Computed values

[r2SCAN] filled skutterudite LaFe4P12: root-mean-square band velocity at EF = 1.71 10⁵ m/s
[r2SCAN] V3Re2Ge (P6_3/mmc): root-mean-square band velocity at EF = 2.65 10⁵ m/s, ωp (E ∥ a) = 3.02 eV, b-axis plasma frequency = 3.02 eV, c-axis plasma frequency = 2.36 eV
[r2SCAN] SrAu3Al3 (Pmmn): root-mean-square band velocity at EF = 7.73 10⁵ m/s, ωp (E ∥ a) = 5.83 eV, b-axis plasma frequency = 4.61 eV, c-axis plasma frequency = 3.40 eV
[r2SCAN] CaCu4N2 (P4_2/mnm): root-mean-square band velocity at EF = 3.03 10⁵ m/s, ωp (E ∥ a) = 2.16 eV, b-axis plasma frequency = 2.16 eV, c-axis plasma frequency = 3.92 eV